Computed values

Formula  Symmetry  Functional  Result  lab value
rhombohedral Ti₂Au₂C  R3̄m  r2SCAN meta-GGA  hull distance 64 meV/atom; cohesive energy 5.39 eV per atom; density of states at the Fermi energy 0.34 per eV per atom; bare linear specific-heat coefficient γ_b 4.05 mJ/(mol K²); crystal density 11.34 g/cm³; formation energy with SOC -0.624 eV per atom  -
Hf2RhAl3  P63/mmc  r2SCAN meta-GGA  hull distance 0.0 meV/atom; cohesive energy 5.57 eV per atom; density of states at the Fermi energy 0.64 per eV per atom; bare linear specific-heat coefficient γ_b 9.06 mJ/(mol K²); crystal density 8.98 g/cm³; formation energy with SOC -0.744 eV per atom  -
monoclinic VCr₄Ga  C2/m  r2SCAN meta-GGA  hull distance 39 meV/atom; cohesive energy 3.64 eV per atom; density of states at the Fermi energy 0.43 per eV per atom; bare linear specific-heat coefficient γ_b 6.06 mJ/(mol K²); crystal density 6.79 g/cm³  -
La2ScAl3  R-3m  r2SCAN meta-GGA  hull distance 7 meV/atom; cohesive energy 4.24 eV per atom; density of states at the Fermi energy 0.47 per eV per atom; bare linear specific-heat coefficient γ_b 6.60 mJ/(mol K²); crystal density 4.58 g/cm³  -
AgIr4Te8  F-43m  r2SCAN+rVV10  hull distance 69 meV/atom; cohesive energy 4.37 eV per atom; density of states at the Fermi energy 0.52 per eV per atom; bare linear specific-heat coefficient γ_b 16.1 mJ/(mol K²); crystal density 9.13 g/cm³; formation energy with SOC -0.248 eV per atom  -
tetragonal FePt₁₂Al₃  P4/mmm  r2SCAN meta-GGA  hull distance 12 meV/atom; cohesive energy 5.84 eV per atom; density of states at the Fermi energy 0.69 per eV per atom; bare linear specific-heat coefficient γ_b 26.1 mJ/(mol K²); crystal density 17.5 g/cm³; formation energy with SOC -0.590 eV per atom  -
rhombohedral In₃Se₄  R3̄m  r2SCAN+rVV10  hull distance 11 meV/atom; cohesive energy 3.34 eV per atom; density of states at the Fermi energy 0.14 per eV per atom; bare linear specific-heat coefficient γ_b 2.31 mJ/(mol K²); crystal density 6.22 g/cm³  -
tetragonal Sr₂Cu₃AuGe₄  P4̄m2  r2SCAN meta-GGA  hull distance 53 meV/atom; cohesive energy 3.81 eV per atom; density of states at the Fermi energy 0.38 per eV per atom; bare linear specific-heat coefficient γ_b 9.1 mJ/(mol K²); crystal density 7.41 g/cm³; formation energy with SOC -0.396 eV per atom  -
Y8Ge3PTe4  R-3m  r2SCAN+rVV10  hull distance 0.0 meV/atom; cohesive energy 5.32 eV per atom; density of states at the Fermi energy 0.17 per eV per atom; bare linear specific-heat coefficient γ_b 6.4 mJ/(mol K²); crystal density 5.66 g/cm³; formation energy with SOC -1.535 eV per atom  -
tetragonal VNi₁₂Ge₃  P4/mmm  r2SCAN meta-GGA  hull distance 1 meV/atom; cohesive energy 4.75 eV per atom; density of states at the Fermi energy 0.29 per eV per atom; bare linear specific-heat coefficient γ_b 10.9 mJ/(mol K²); crystal density 9.20 g/cm³  -
BaSe3  C2/m  r2SCAN+rVV10  hull distance 82 meV/atom; cohesive energy 3.77 eV per atom; density of states at the Fermi energy 0.08 per eV per atom; bare linear specific-heat coefficient γ_b 0.76 mJ/(mol K²); crystal density 5.38 g/cm³  BaSe3 (BaS3 type, P-421m): density = 5.52 g/cm³ (X-ray powder diffraction)
cubic Ti₄C₃N  Pm3̄m  r2SCAN meta-GGA  hull distance 0.0 meV/atom; cohesive energy 7.05 eV per atom; density of states at the Fermi energy 0.21 per eV per atom; bare linear specific-heat coefficient γ_b 4.00 mJ/(mol K²); crystal density 5.04 g/cm³  -
monoclinic V₆WMn₂  C2/m  r2SCAN meta-GGA  hull distance 63 meV/atom; cohesive energy 4.78 eV per atom; density of states at the Fermi energy 0.74 per eV per atom; bare linear specific-heat coefficient γ_b 15.75 mJ/(mol K²); crystal density 8.63 g/cm³; formation energy with SOC -0.057 eV per atom  -
rhombohedral HfTe₂  R3̄m  r2SCAN+rVV10  hull distance 12 meV/atom; cohesive energy 4.87 eV per atom; density of states at the Fermi energy 0.15 per eV per atom; bare linear specific-heat coefficient γ_b 1.05 mJ/(mol K²); crystal density 7.56 g/cm³; formation energy with SOC -0.965 eV per atom  -
monoclinic LaPdScTe₃  P2₁/m  r2SCAN+rVV10  hull distance 7 meV/atom; cohesive energy 4.83 eV per atom; density of states at the Fermi energy 0.05 per eV per atom; bare linear specific-heat coefficient γ_b 0.78 mJ/(mol K²); crystal density 6.88 g/cm³; formation energy with SOC -1.422 eV per atom  -
orthorhombic LaY₂Te₃  Immm  r2SCAN+rVV10  hull distance 31 meV/atom; cohesive energy 5.04 eV per atom; density of states at the Fermi energy 0.60 per eV per atom; bare linear specific-heat coefficient γ_b 8.58 mJ/(mol K²); crystal density 6.34 g/cm³; formation energy with SOC -1.627 eV per atom  -